DFT results

r2SCAN+rVV10 gives BaAsSe3 (P21/c) a hole mass (at 19° from the normal to the ab plane) of 1.0 m_e, a hole mass (at 19° from a) of 1.9 m_e and a hole mass (along b) of 4.1 m_e.

r2SCAN predicts that HoAlO3 (Pnma) (at 300 K) has a median free path (heat carriers) of 92 nm, a median speed (heat carriers) of 3.3 km/s and a median lifetime (heat carriers) of 25 ps.

HSEsol+SOC predicts that HfZr4Zn5 (P4/mmm) (+0.8% uniaxial strain along [100]) has a density of states within about 0.2 eV of the Fermi level of 0.187 states/eV per atom.

r2SCAN+rVV10 gives AuSeO3 (P-1) a hole density of states mass of 2.1 m_e, an effective density of valence states at 300 K of 7.6e+19 per cm³ and a distance to the next valence band of 0.89 eV.

r2SCAN predicts that Na2MoO3(SeO3) (P213) (at 300 K) has a lattice thermal conductivity of 1.2 W/(m K), an isotopically pure lattice thermal conductivity of 1.2 W/(m K), a lattice thermal conductivity in 100 nm grains of 1.0 W/(m K), a lattice thermal diffusivity of 0.54 mm²/s, an isochoric heat capacity of 2.20 MJ/(m³ K) and a heat capacity weighted anharmonic linewidth percent of frequency of 4.7.

r2SCAN gives Cu2HfSeS2 (C2/m) a formation energy of -0.96 eV/atom.

r2SCAN+D3(BJ) gives Hf3S4Te2 (C2/m) (-2% (100) biaxial strain) (remark: without LO-TO splitting) a highest zone-center phonon frequency of 331 cm-1.

r2SCAN predicts that ScPd6Ga2 (C2/m) has a mean Bader charge (Sc) of 1.64 e, a mean Bader charge (Pd) of -0.44 e and a mean Bader charge (Ga) of 0.50 e.

HSE06 gives Hf3TiO2N4 (Ibca) a net magnetic moment of 0.00 μB/atom.

rVV10 gives a two-dimensional structure of VSn3SSe7 (Pm) (1 monolayer) a cleavage energy of 0.38 J/m2.

r2SCAN+U gives AcMo3(BO3)4 (R32) a mean Bader charge (Ac) of 2.38 e, a mean Bader charge (Mo) of 2.06 e, a mean Bader charge (B) of 2.42 e and a mean Bader charge (O) of -1.52 e.

r2SCAN gives CaLaMg2Au4 (R-3m) a states at Fermi level with spin-orbit coupling of 0.46 per eV per atom.

r2SCAN+rVV10 with HSE06 band edges gives substitutional F on the Se site (F_Se) in Cs2Ac2ZrSe6 (C2/m) (Wyckoff position 8j (0.21, 0.15, 0.69)) (remark: further charges may be stable) a unpaired electrons (charge +1) of 0.00 and a unpaired electrons (charge 0) of 1.

HSE06 gives In2MnZnF6 (Fm-3m) (-1% biaxial strain in the (110) plane) a calculated band gap of 3.70 eV.

r2SCAN gives orthorhombic ZnSiN2 (Pna21) a switching barrier upper bound of 386 meV/atom, an ideal switching field upper bound of 70.0 MV/cm and a non-polar reference's energy above the crystal of 386 meV/atom.

r2SCAN gives Nb21S8 (I4/m) (temp. 300 K) (remark: metallic, and in good metals electrons carry most of the heat; the lattice part leaves out scattering by electrons, so may be too high) a lattice thermal conductivity (a) of 5.0 W/(m K), a lattice thermal conductivity (b) of 5.0 W/(m K) and a lattice thermal conductivity (c) of 15 W/(m K).